First-principles data

We ran r2SCAN+U+rVV10 on CrO(AsO4) [P21/c] and found that its E_f is -1.51 eV/atom.

We ran r2SCAN meta-GGA on SrGe₄O₉ [P321] (T/K = 300) and found that its lattice heat conductivity is 1.9 W m-1 K-1, its isotopically pure lattice thermal conductivity is 2.0 W m-1 K-1, its lattice thermal conductivity at a crystallite size of 100 nm is 1.8 W m-1 K-1, its phonon thermal diffusivity is 0.83 mm²/s, its volumetric heat capacity at constant volume is 2.33 MJ/(m³ K) and its C_v-weighted anharmonic phonon linewidth as % of frequency is 2.0.

When Lu₂ScAlO₆ [C2/m] (-1.5% uniaxial strain parallel to [010]) is calculated with DFT (PBEsol), the directionally averaged hole effective mass (harmonic mean) is 1.156 m_0, the energy relative to the unstrained structure is 2.028 meV atom⁻¹ and the applied uniaxial stress (σ > 0 for tension) is -3.925 GPa.

We ran r2SCAN meta-GGA on half-Heusler LiInGe and found that its percentage of solar radiation absorbed by an opaque slab is 52 %, its VLT (10 nm film) is 24 % and its average interband dielectric loss factor ε″ over the 800–2500 nm band is 9.4.

We ran HSE06 hybrid DFT on B on Si's site next to Sb on Si's site in diamond cubic Si [Fd-3m] (remark: shallow levels aren't counted) and found that its lowest-energy charge state throughout the bandgap is 0 e.

When Ba3Bi2TeO9 [P-3c1] is calculated with HSE06 hybrid DFT, the theoretical minimum direct band gap is 3.26 eV.

We ran r2SCAN meta-GGA on CeCo4B4-type YRh₄B₄ and found that its α_V/3 at 300 K is 8.0 ×10⁻⁶ K⁻¹, its mean coefficient of linear thermal expansion from 300 to 1000 K is 9.2 ×10⁻⁶ K⁻¹, its mean linear CTE at 300 K (full QHA) is 8.3 ×10⁻⁶ K⁻¹, its thermodynamic Gruneisen parameter (300 K) is 1.90, its thermal pressure coefficient at 300 K is 5.7 MPa/K and its zero-point lattice expansion ΔV/V is 0.63 % of volume.

When NbMnPt₂ [P4/mmm] is calculated with r2SCAN meta-GGA, the Fermi-level DOS including spin-orbit effects is 0.28 per eV per atom and the SOC-corrected cohesive energy is 5.58 eV/atom.

We ran r2SCAN shifted to the HSE06 gap on TiV₂Se₄ [Fdd2] and found that its theoretical energy difference ΔE (absorption onset minus band gap) is 0.22 eV, its direct absorption onset at α = 10 μm⁻¹ is 1.47 eV, its optical absorption coefficient for vertical transitions at a wavelength of 589 nm is 44 per μm and its ideal solar conversion efficiency of a 0.5 micron thick PV cell without phonon-assisted absorption is 26.6 %.

When AgBiTi₂O₆ [R3] is calculated with HSE06 hybrid DFT, the theoretical minimum direct band gap is 3.92 eV, the theoretical E_gap with SO coupling is 3.51 eV, the mass density is 7.07 g/cm³ and the energy relative to competing phases is 62 meV atom⁻¹.

We ran r2SCAN meta-GGA on LaRhPd₂Al₄ [R3̄m] and found that its electron occupation of the 4d subshell per palladium atom is 9.3, its centre of gravity of the occupied Pd 4d states with respect to the Fermi energy is -4.10 eV, its electron occupation of the 3p subshell per aluminum atom is 2.1 and its centre of gravity of the occupied Al 3p states with respect to the Fermi energy is -3.53 eV.

We ran r2SCAN with HSE06 band edges on a Si self-interstitial (Siᵢ) in orthorhombic Ba₂SiO₄ [Pnma] and found that its E(2+/4+) - E_VBM is 3.12 eV, its E_CBM - E(2+/4+) is 3.30 eV, its E(+/2+) - E_VBM is 3.65 eV and its E_CBM - E(+/2+) is 2.77 eV.